At the DFT (r2SCAN) level, tetragonal Cu$_{5}$Au$_{2}$Ge (space group I4/mmm) shows a density of states at the Fermi level with spin-orbit coupling of 0.29 per eV per atom.

At the DFT (r2SCAN) level, orthorhombic Pd$_{2}$Pt$_{3}$Ga$_{8}$ (space group Cmmm) shows a density of states at the Fermi level with spin-orbit coupling of 0.37 per eV per atom.

At the DFT (r2SCAN) level, orthorhombic Ba$_{2}$Ir$_{2}$Zn (space group Immm) shows a density of states at the Fermi level with spin-orbit coupling of 0.49 per eV per atom.

According to DFT (r2SCAN), hexagonal Pd$_{6}$Sn$_{2}$As (space group P$\bar{6}$2m) has a density of states at the Fermi level with spin-orbit coupling of 0.20 per eV per atom.

At the DFT (r2SCAN) level, orthorhombic Y$_{3}$Ir$_{2}$Zn$_{9}$ (space group Immm) shows a density of states at the Fermi level with spin-orbit coupling of 0.57 per eV per atom and a SOC-corrected cohesive energy of 3.20 eV/atom.

At the DFT (r2SCAN) level, monoclinic Na$_{3}$SrNp$_{2}$S$_{6}$ (space group C2/m) shows a density of states at the Fermi level with spin-orbit coupling of 0.21 per eV per atom.

At the DFT (r2SCAN) level, tetragonal Sc$_{4}$SiTe$_{3}$ (space group I4/mmm) shows a density of states at the Fermi level with spin-orbit coupling of 0.47 per eV per atom.

At the r²SCAN+rVV10 level, Y3SbSe (space group Pnma) shows a density of states at the Fermi level with spin-orbit coupling of 0.51 per eV per atom.

According to DFT (r2SCAN), tetragonal V$_{2}$NiPt$_{9}$ (space group P4/mmm) has a density of states at the Fermi level with spin-orbit coupling of 0.92 per eV per atom and a SOC-corrected cohesive energy of 5.40 eV/atom.

At the DFT (r2SCAN) level, Ba3ZnSn3 (space group C2/m) shows a density of states at the Fermi level with spin-orbit coupling of 0.13 per eV per atom.

At the DFT (r2SCAN) level, cubic MnPtCuGa (space group F$\bar{4}$3m) shows a density of states at the Fermi level with spin-orbit coupling of 0.36 per eV per atom.

At the DFT (r2SCAN) level, tetragonal Sr$_{2}$Pt$_{3}$AgZn$_{4}$ (space group P$\bar{4}$m2) shows a density of states at the Fermi level with spin-orbit coupling of 0.33 per eV per atom.